With r2SCAN, we obtain for PPtZr3 (Cmcm) a unit cell volume of 404.8 Å³ and a number of atoms in the cell of 20. With r2SCAN, we obtain for Br6Na3Y (P21/c) a unit cell volume of 592.2 Å³ and a number of atoms in the cell of 20. Calculations on Ag3GaO4Pd (P2/m) with r2SCAN yield a unit cell volume (Z = 3) of 358.0 Å³. With r2SCAN, we obtain for BLi2Pd3 (P4132) a unit cell volume of 310.6 Å³, a number of atoms in the cell of 24 and a volume per atom of 12.94 Å³. Calculations on Ni5SnO4(BO3)2 (Pnma) with r2SCAN+U yield a unit cell volume (Z = 4) of 699.8 Å³. Calculations on Si3Ta3V2 (P63/mcm) with PBE yield a unit cell volume of 235.8 Å³ and a number of formula units Z of 2. With r2SCAN, we obtain for ordered Al0.5In0.5AgO2 (P-3m1) a unit cell volume (8 atoms) of 102.6 Å³. With PBEsol, we obtain for NbSbZr (I4/mmm) a unit cell volume (Z = 4) of 247.1 Å³. With r2SCAN, we obtain for Rb3YF6 (R-3) a unit cell volume (hexagonal axes) of 635.7 Å³ and a number of atoms in the cell of 30. Calculations on Pd2Pt (P-3m1) with EAM (force field) yield a unit cell volume (3 atoms) of 44.03 Å³. With r2SCAN, we obtain for Ca3HfPd4 (P4/mmm) a unit cell volume (8 atoms) of 166.2 Å³. Calculations on MoPb2 (P6222) with SevenNet-l3i5 (machine-learned potential) (remark: doubtful: it relaxed to a cell whose proportions differ from the given one's by over 8%) yield a unit cell volume of 212.0 Å³ and a number of formula units Z of 3.